{"formula": "CdSiCl6", "sg": "R-3", "xc": "PBEsol", "atomic volume [Å³/atom]": 21.7}
{"formula": "Ga3AlNSb3", "sg": "R3m, no. 160", "xc": "SevenNet-l3i5 (machine-learned potential)", "remark": "without LO-TO splitting", "maximum zone-center phonon frequency (no LO-TO splitting) [cm^-1]": 649}
{"formula": "TiCoAg", "sg": "I4mm, no. 107", "xc": "HSE06", "remark": "doubtful: differences from other cells or methods may come from unequal k-meshes, smearings or other settings", "min. optical phonon freq. at Γ (imag. as negative) [cm^-1]": 147.5}
{"formula": "HfAl2Ga6", "sg": "P6/mmm", "xc": "r2SCAN", "ρ [g/cm3]": 7.076, "average distance from each atom to its closest neighbor [Å]": 2.669, "lattice parameter a [Å]": 7.849, "c [Å]": 2.862, "mean bond length between the Hf site and its 14 nearest neighbours [Å]": 2.982}